Q: What does r²SCAN shifted to the HSE06 gap give for PbPu(HF₂)₂F₄ (#12)?
A: The refractive index in the long-wavelength limit is 1.58, the high-frequency dielectric constant is 2.49, the refractive index at 589 nm is 1.60, the long-wavelength birefringence is 0.059, the birefringence at 589 nm is 0.064 and the V_d is 43.

Task: estimate the hybrid DFT (HSE06) result for a (11-20)-oriented surface of Sr-Y-Au-Zn compound SrYAu₂Zn₂ (#164) (9.1 Å film) (remark: doubtful: it includes the strain energy of another functional's geometry).
Answer: specific surface energy 1.0 J/m^2

Q: What does DFT (PBEsol) give for Ti2Mo2Cu (I4/mmm)?
A: The second-order elastic constant C33 is 240.7 GPa, the second-order elastic constant C44 is 74.40 GPa, the unscreened plasma energy averaged over polarisation directions is 4.417 eV, the Drude plasma frequency for light polarized in the basal plane is 4.926 eV, the ρ_0λ averaged over transport directions is 9.033 10⁻¹⁶ Ω m² and the basal-plane ρλ is 7.351 10⁻¹⁶ Ω m².

Task: estimate the DFT (r2SCAN) result for RbV₂SbO₈ (#62).
Answer: E_above_hull 0.0 meV/atom, cohesive energy E_c 5.21 eV per atom, density ρ 4.00 g/cc and spin-orbit-corrected formation energy per atom -2.255 eV per atom

Q: What does DFT (r2SCAN) give for Na₂TlGdO₄ (sodium thallium gadolinium oxide) (#69)?
A: The T_N is 0.94 K, the T_MFA is 7.8 K and the Curie-Weiss temperature θ_CW is -7.9 K.

Task: estimate the r²SCAN+DMFT at 600 K with a fixed double counting result for Heusler Ni2FeSi (Fm-3m) (double counting: fixed, bands: r2scan, kelvin: 600).
Answer: proportion of states on the magnetic ions at the poorer edge of the DMFT band gap, defined as 0 if the gap is absent or set by a broad band 0.00 % and average long-lived magnetic moment of the Fe atoms from DMFT 2.22 μ_B

Q: What does Meep, on r²SCAN+rVV10 give for Ba7Tl3O2 (Cmmm)?
A: The polarization extinction ratio (PER) of the wire grid at 248 nm is 12.4 dB and the 248 nm transmittance as a wire-grid polarizer is 37 %.

Task: estimate the r²SCAN+rVV10 result for AgSb₄Te₄F₃₀ (#82) (remark: the magnetic order is undecided).
Answer: total magnetic moment per atom 0.0 Bohr magnetons per atom

Q: What does HSE06 with spin–orbit coupling give for ZrSe₃ (zirconium triselenide) (#11)?
A: The undoped electrical conductivity over relaxation time along the best-conducting direction at 600 K is 0.0025 ×10¹⁸ per Ω m s, the undoped electrical conductivity over relaxation time along the best-conducting direction at 900 K is 0.10 ×10¹⁸ per Ω m s, the undoped electrical conductivity over relaxation time along the second principal axis at 600 K is 0.0012 ×10¹⁸ per Ω m s, the undoped electrical conductivity over relaxation time along the second principal axis at 900 K is 0.042 ×10¹⁸ per Ω m s, the σ_3/τ (undoped, 600 K) is 0.00015 ×10¹⁸ per Ω m s and the σ_3/τ (undoped, 900 K) is 0.0045 ×10¹⁸ per Ω m s.

Task: estimate the DFT (r2SCAN) result for Sc₂HfNbO (scandium hafnium niobium oxide) (#123).
Answer: Sc-site V_zz 1.75 ×10²¹ V/m², asymmetry parameter of the electric field gradient at Sc 0.57, abs(C_Q) for Sc 9.31 MHz, highest Sc NQR frequency 1.93 MHz, Hf-site V_zz 1.41 ×10²¹ V/m² and asymmetry parameter of the electric field gradient at Hf 0.00

Q: What does hybrid DFT (HSE06) give for ilmenite-type cadmium metagermanate?
A: The calculated E_gap is 3.2 eV.

Q: What does r²SCAN+rVV10 give for KGe₃AsP₂ (#26)?
A: The ΔH_f is -0.2 eV per atom.